compound & theory & remark & result \\
\hline
Ag(111) in contact with orthorhombic perovskite-structured LaGaO3(120) & r²SCAN+rVV10 with HSE06 band edges & - & Ec − EF at the interface 2.47 eV \\
hexagonal Hf(10-11)/orthorhombic Ag2GeS3(010) & r²SCAN+rVV10 with HSE06 band edges & this method failed a lab check: a barrier's change between two metals on one substrate & Ec − EF at the interface 0.422 eV; EF − Ev at the interface 1.20 eV \\
CsCl-type NdZn(111)/cubic K2O(111) & r²SCAN+rVV10 with HSE06 band edges & this method failed a lab check: a barrier's change between two metals on one substrate; 4f levels left out & Ec − EF at the interface 0.912 eV; EF − Ev at the interface 2.30 eV \\
Mg2Y in contact with β-Ga2O3(100) & r²SCAN with HSE06 band edges & this method failed its lab check & Ec − EF at the interface -0.01 eV; EF − Ev at the interface 4.20 eV \\
hexagonal LaGa2(10-12)/monoclinic B4C(010) & r²SCAN+rVV10 with HSE06 band edges & this method failed a lab check: a barrier's change between two metals on one substrate & Ec − EF at the interface 1.84 eV; EF − Ev at the interface 1.94 eV \\
Tm in contact with Cd2SeTe(001) & r²SCAN with HSE06 band edges & this method failed a lab check: a barrier's change between two contacts on one III–V crystal; this method failed a lab check: a barrier's change between two nitrides or other such compounds on Si or Ge; 4f levels left out & Ec − EF at the interface -0.329 eV; EF − Ev at the interface 1.43 eV \\
hexagonal TaS2(0001)/tetragonal NbO2(100) & r²SCAN+rVV10 with HSE06 band edges & this method failed a lab check: a barrier's change between two metals on one substrate & Ec − EF at the interface 0.351 eV; EF − Ev at the interface 1.17 eV \\
ML InSe in contact with As(01-12) & r²SCAN+rVV10 with HSE06 band edges & this method failed a lab check: a barrier's change between two contacts, against spectra & Ec − EF at the interface 0.406 eV; EF − Ev at the interface 2.006 eV \\
hexagonal Hf(0001)/hexagonal MoSe2(0001) & r²SCAN+rVV10 with HSE06 band edges & this method failed a lab check: a barrier's change between two metals on one substrate & Ec − EF at the interface 0.560 eV; EF − Ev at the interface 0.841 eV \\
Pd(111) on SnO2-ended BaSnO3(001) (cubic perovskite structure) & r²SCAN+rVV10 with HSE06 band edges & - & Ec − EF at the interface 0.574 eV \\
TiSi in contact with Si(110), with segregated Sc & r²SCAN with HSE06 band edges & this method failed its lab check & Ec − EF at the interface 0.42 eV; EF − Ev at the interface 0.70 eV \\
Pb(111) in contact with K-terminated cubic perovskite-structured KMgF3(001) & r²SCAN+rVV10 with HSE06 band edges & - & Ec − EF at the interface 4.93 eV \\